Calculated properties

We ran r2SCANh on triclinic Ca1 Cd3 Mg8 S12 (P1) and found that its net moment per formula unit is 0.00 μB.

We ran r2SCAN+U on monoclinic Co1 Cu1 F6 Mn1 (C2) and found that its net moment per formula unit is 7.00 μB.

When TlCuHg2F8 (P-1) is calculated with r2SCAN+U, the net moment per formula unit is 0.00 μB.

When orthorhombic Cu1 Sc1 Sr1 Te3 (Cmcm) is calculated with r2SCAN+rVV10, the net moment per formula unit is 0.00 μB.

When cubic Ga1 Mn1 Ru1 Ti1 (F-43m) is calculated with DFT-r2SCAN, the net moment per formula unit is 0.00 μB.

We ran DFT-r2SCAN on Fe3Al (P2/m) and found that its net moment per formula unit is 7.51 μB.

When tetragonal Ga2 Mg1 O2 (I4_1/amd) is calculated with DFT-r2SCAN, the net moment per formula unit is 0.00 μB.

We ran r2SCAN+rVV10 on tetragonal tungsten thiotetrabromide (WSBr4) (I4) and found that its net moment per formula unit is 0.00 μB.

When tetragonal Co1 Cu2 Sc3 (P4/mmm) is calculated with DFT-r2SCAN, the net moment per formula unit is 0.50 μB.

We ran DFT (LDA) on tetragonal Au3 Li2 (P4/m) and found that its net moment per formula unit is 0.00 μB.

When monoclinic C4 Hf4 Zr1 (C2/m) is calculated with DFT-r2SCAN, the net moment per formula unit is 0.00 μB.

When cubic SRO (Pm-3m) is calculated with DFT-PBEsol, the net moment per formula unit is 1.44 μB.

We ran DFT-r2SCAN on trigonal Be16 Mg7 N15 (P-31m) and found that its net moment per formula unit is 0.00 μB.

We ran BLYP on rocksalt cerium nitride and found that its net moment per formula unit is 0.6 μB.

When MnCoC2O6 (R-3) is calculated with r2SCAN+rVV10 (remark: another spin order may be lower), the net moment per formula unit is 2.0 μB.

When orthorhombic As3 Tl1 Zn4 (Amm2) is calculated with r2SCAN+rVV10, the net moment per formula unit is 0.00 μB.

When monoclinic sodium antimony disulfide (NaSbS2) (Pm) is calculated with optB86b-vdW, the net moment per formula unit is 0.00 μB.

When HfTaRu2Sb2 (I-42d) is calculated with DFT-PBE, the net moment per formula unit is 0.00 μB.

When Au2RuMoO6 (Cmmm) is calculated with DFT-r2SCAN, the net moment per formula unit is 0.00 μB.

We ran DFT-PBE on tetragonal Au5 Cs4 Rb1 (P4/m) and found that its net moment per formula unit is 0.00 μB.

We ran DFT-r2SCAN on cubic Ir1 Sb1 Te1 (P2_13) and found that its net moment per formula unit is 0.00 μB.

We ran r2SCAN+rVV10 on monoclinic Cl1 F3 Th1 (C2/m) and found that its net moment per formula unit is 0.00 μB.

When CoRu5Sn6 (C2/m) is calculated with DFT-HSE06 (remark: another spin order may be lower), the net moment per formula unit is 5.25 μB.

When cubic Al1 Fe1 Pt1 Ti1 (F-43m) is calculated with DFT-r2SCAN, the net moment per formula unit is 0.00 μB.

When cubic Pu4 S3 Se1 (Pm-3m) is calculated with SCAN+rVV10 (remark: another spin order may be lower), the net moment per formula unit is 23.09 μB.

We ran DFT-r2SCAN on tetragonal Li2 O5 Zn4 (I-4) and found that its net moment per formula unit is 0.00 μB.

When CrFe4Ni (F-43m) is calculated with DFT-PBEsol (remark: doubtful; another spin order may be lower), the net moment per formula unit is 5.63 μB.

When Cr9Si7 (P312) is calculated with DFT-r2SCAN, the net moment per formula unit is 0.00 μB.

We ran DFT-r2SCAN on rhombohedral Co4 Pt3 Rh1 (R-3m) and found that its net moment per formula unit is 9.4 μB.

We ran DFT-r2SCAN on orthorhombic Mo11 V1 (Immm) and found that its net moment per formula unit is 0.00 μB.

When tetragonal Al1 Ga1 Li2 Te4 (I-4) is calculated with HSE06+D3, the net moment per formula unit is 0.00 μB.

When triclinic Ga1 Hf3 O16 Ta1 Zr3 (P1) is calculated with DFT-r2SCAN, the net moment per formula unit is 0.00 μB.